First-principles data

Ag-Cu-Al compound AgCu2Al (#160) by EAM (force field) -> unit cell volume (hexagonal axes, 24 atoms) 349.7 Å³
rutile IrO2 by GGA-PBEsol -> unit cell volume 63.65 Å³, number of atoms in the cell 6